Computed values

Within r2SCAN meta-GGA, Sc4Pd2In5 in P2/m is found to have a unit cell volume of 234.7 Å³ and a number of atoms in the cell of 11.
Within vdW-DF2, β-tungsten is found to have a unit cell volume (8 atoms) of 138.7 Å³ and a volume per atom of 17.34 Å³.
SnTa2CGe2 in I-4m2 was studied in r2SCAN meta-GGA, where its unit cell volume (Z = 2) equals 258.0 Å³.
Within SevenNet-0 (machine-learned potential), IrIn2 in I4/mcm, #140 is found to have a unit cell volume of 251.7 Å³, a number of formula units Z of 4 and a volume per atom of 20.98 Å³.
BaSrZnAs2 in Cmc21 was studied in r²SCAN+rVV10, where its unit cell volume (20 atoms) equals 567.6 Å³.
Within DFT-LDA, ZnPbP2 in I-42d is found to have a unit cell volume of 360.9 Å³ and a number of atoms in the cell of 16.
La4Ni2Ag5 in P2/m, #10 was studied in r2SCAN meta-GGA, where its unit cell volume equals 262.2 Å³ and its number of atoms in the cell equals 11.
B2 TiOs in Pm-3m, #221 was studied in PET-OMAD-S (machine-learned potential), where its unit cell volume (2 atoms) equals 28.67 Å³ and its volume per atom equals 14.34 Å³.
Within DFT (PBEsol), AuHg2GaTe4 in I-4, #82 is found to have a unit cell volume of 511.5 Å³ and a number of atoms in the cell of 16.
scandium oxyiodide (ScOI) in Pmmn, #59 was studied in HSE06+D3, where its unit cell volume equals 132.2 Å³, its number of atoms in the cell equals 6 and its volume per atom equals 22.04 Å³.
MnCo2Ni5 in Cmmm was studied in SevenNet-0 (machine-learned potential), where its unit cell volume equals 175.2 Å³ and its number of formula units Z equals 2.
Within r2SCAN meta-GGA, MgHgZnCdS4 in Pm is found to have a unit cell volume of 372.5 Å³, a number of formula units Z of 2 and a volume per atom of 23.28 Å³.
Within r2SCAN meta-GGA, ordered CdAs0.75P1.25 in P1, #1 is found to have a unit cell volume of 298.8 Å³ and a number of atoms in the cell of 12.
Within r2SCAN meta-GGA, MoWC2 in P-6m2, #187 is found to have a unit cell volume of 41.51 Å³ and a number of formula units Z of 1.
SrMg2Sb2O8 in R-3, #148 was studied in r2SCAN meta-GGA, where its unit cell volume (hexagonal axes, Z = 3) equals 518.6 Å³.
Within DFT (PBE), ordered Si0.5Ge0.5 in R-3m, #166 is found to have a unit cell volume (hexagonal axes) of 264.0 Å³ and a number of atoms in the cell of 12.